Simulation summary

Holes in the valence band of Ag1 B1 Hg2 Se4 (No. 82) was studied in HSE06+SOC, where its Seebeck coefficient at 300 K and a carrier concentration of 1e+18 cm⁻³ equals 378 μV/K, its Seebeck coefficient at 300 K and a carrier concentration of 1e+19 cm⁻³ equals 218 μV/K, its Seebeck coefficient at 300 K and a carrier concentration of 1e+20 cm⁻³ equals 123 μV/K and its Seebeck coefficient at 300 K and a carrier concentration of 1e+21 cm⁻³ equals 81 μV/K. Negative charge carriers (e⁻) in kesterite copper zinc germanium sulfide (I$\bar{4}$) was studied in r2SCAN+SOC (remark: The undoped crystal's own electrons and holes change the coefficient by 10 μV/K or more up to 10¹⁸ per cm³ at 900 K, and the second set's often at heavier doping and lower temperature too. Those values hang on the gap, and on giving electrons and holes the same relaxation time. r2SCAN usually makes a gap too narrow. HSE06 gives these bands a gap of 1.91 eV), where its Seebeck coefficient at 300 K and a carrier concentration of 1e+18 cm⁻³ equals -298 μV/K, its Seebeck coefficient at 300 K and a carrier concentration of 1e+19 cm⁻³ equals -146 μV/K, its Seebeck coefficient at 300 K and a carrier concentration of 1e+20 cm⁻³ equals -88 μV/K and its Seebeck coefficient at 300 K and a carrier concentration of 1e+21 cm⁻³ equals -30 μV/K.